Computed values

Task: estimate the r²SCAN result for Ta4CoP [P4/mcc].
Answer: volume of the conventional unit cell (12 atoms) 185.4 Å³ and volume per atom 15.45 Å³

Q: What does EAM (force field) give for AgMo [Pmma]?
A: The volume of the conventional unit cell is 69.61 Å³ and the number of atoms in the cell is 4.

Task: estimate the GGA-PBEsol result for CsAlSiO4 [P63].
Answer: volume of the conventional unit cell 225.5 Å³, number of formula units Z 2 and volume per atom 16.11 Å³

Q: What does GGA-PBEsol give for ilmenite SnCdO<sub>3</sub>?
A: The volume of the conventional unit cell (hexagonal axes, Z = 6) is 391.8 Å³ and the volume per atom is 13.06 Å³.

Task: estimate the mBEEF result for Co<sub>5</sub>Cu [P-62m].
Answer: volume of the conventional unit cell (6 atoms) 64.29 Å³

Q: What does GGA-PBEsol give for TiCo [P-3m1]?
A: The volume of the conventional unit cell (6 atoms) is 79.66 Å³.

Task: estimate the r²SCAN result for PbBiO<sub>5</sub>As [C2/m].
Answer: volume of the conventional unit cell 481.9 Å³ and number of formula units Z 4

Task: estimate the r²SCAN+D3(BJ)-ATM result for Hg<sub>4</sub>S<sub>2</sub>SeTe [P-4m2].
Answer: volume of the conventional unit cell 230.2 Å³ and number of formula units Z 1

Task: estimate the optB88-vdW result for NiIr2 [P-3m1].
Answer: volume of the conventional unit cell 40.67 Å³, number of atoms in the cell 3 and volume per atom 13.56 Å³

Task: estimate the revTPSS result for MgYAu2Zn2 [P-3m1].
Answer: volume of the conventional unit cell (Z = 1) 110.2 Å³

Task: estimate the SevenNet-l3i5 (machine-learned potential) result for InZn<sub>3</sub>Eu [I4mm].
Answer: volume of the conventional unit cell 222.0 Å³ and number of atoms in the cell 10

Task: estimate the GGA-PBE result for Al<sub>4</sub>NiSc [Cmcm].
Answer: volume of the conventional unit cell (Z = 4) 392.2 Å³

Task: estimate the PBE+D3(BJ) result for VMoS<sub>2</sub>Se<sub>2</sub> [P3m1].
Answer: volume of the conventional unit cell 217.2 Å³, number of atoms in the cell 12 and volume per atom 18.10 Å³

Q: What does LDA give for SbInF<sub>6</sub> [R-3]?
A: The volume of the conventional unit cell (hexagonal axes, Z = 3) is 352.5 Å³.

Task: estimate the MACE-MPA-0 (machine-learned potential) result for PtAl [Pmma].
Answer: volume of the conventional unit cell (4 atoms) 58.81 Å³

Task: estimate the r²SCAN result for Ti2Ni9Zn [P4/mmm].
Answer: volume of the conventional unit cell (Z = 1) 135.0 Å³

Task: estimate the PET-MAD-S 1.6+D3(BJ) (machine-learned potential) result for Al3Ga3WO12 [R3].
Answer: volume of the conventional unit cell (hexagonal axes, 57 atoms) 537.8 Å³

Task: estimate the r²SCAN+U result for Fe<sub>4</sub>CoZnO<sub>8</sub> [F-43m].
Answer: volume of the conventional unit cell 603.7 Å³ and number of formula units Z 4

Q: What does r²SCAN give for Y2CN [R-3m]?
A: The volume of the conventional unit cell (hexagonal axes, Z = 3) is 187.1 Å³ and the volume per atom is 15.59 Å³.

Q: What does LDA give for Pt2B [Pnnm]?
A: The volume of the conventional unit cell (6 atoms) is 75.48 Å³.

Task: estimate the r²SCAN result for TaNbB2 [Amm2].
Answer: volume of the conventional unit cell 90.56 Å³ and number of formula units Z 2

Q: What does r²SCAN give for Li2TiP2 [P-3m1]?
A: The volume of the conventional unit cell is 77.30 Å³ and the number of formula units Z is 1.

Task: estimate the r²SCAN result for Hg<sub>3</sub>Ta<sub>9</sub>N<sub>4</sub> [P-31m].
Answer: volume of the conventional unit cell (Z = 2) 479.4 Å³ and volume per atom 14.98 Å³

Q: What does GGA-PBEsol give for Al<sub>5</sub>In<sub>2</sub>AsSbP<sub>5</sub> [Cm]?
A: The volume of the conventional unit cell (Z = 2) is 648.6 Å³.

Q: What does GGA-PBEsol give for W<sub>2</sub>Cd<sub>5</sub>ZnN<sub>8</sub> [P1]?
A: The volume of the conventional unit cell (16 atoms) is 233.6 Å³ and the volume per atom is 14.60 Å³.

Task: estimate the r²SCAN result for CuK<sub>2</sub>F<sub>5</sub> [Pnma].
Answer: volume of the conventional unit cell 455.0 Å³, number of formula units Z 4 and volume per atom 14.22 Å³

Q: What does r²SCAN give for Al<sub>6</sub>Ag<sub>2</sub>NiIr [Amm2]?
A: The volume of the conventional unit cell is 293.3 Å³, the number of formula units Z is 2 and the volume per atom is 14.67 Å³.

Task: estimate the PBEsol+U result for HfZnLa<sub>2</sub>O<sub>6</sub> [R-3].
Answer: volume of the conventional unit cell (hexagonal axes) 377.5 Å³ and number of atoms in the cell 30

Task: estimate the PET-OMat-S (machine-learned potential) result for Co<sub>2</sub>Sr [Fd-3m].
Answer: volume of the conventional unit cell (24 atoms) 415.4 Å³

Q: What does r²SCAN+rVV10 give for Al<sub>6</sub>Ni<sub>5</sub> [Immm]?
A: The volume of the conventional unit cell (Z = 2) is 273.6 Å³.

Task: estimate the HSE06+D3 result for Au<sub>3</sub>SBr [R3m].
Answer: volume of the conventional unit cell (hexagonal axes) 366.8 Å³ and number of atoms in the cell 15

Task: estimate the r²SCAN result for NiY<sub>5</sub>S<sub>4</sub> [C2/m].
Answer: volume of the conventional unit cell 429.8 Å³, number of atoms in the cell 20 and volume per atom 21.49 Å³